Simulation summary

Task: estimate the DFT (r2SCAN) result for Ag₂GeTe₃ [Cmc2₁].
Answer: volume of the conventional unit cell 753.6 Å³, number of formula units Z 4 and volume per atom 31.40 Å³

Q: What does DFT-PBEsol give for marcasite-type RuSb₂?
A: The cell volume (6 atoms) is 126.2 Å³.

Q: What does DFT (r2SCAN) give for KLa₂Ta₃O₁₁ [P321]?
A: The volume of the unit cell (Z = 1) is 232.7 Å³.

Q: What does PET-OMAD-S (machine-learned potential) give for Mg2PdIn [P4/mmm]?
A: The cell volume is 72.63 Å³ and the number of formula units Z is 1.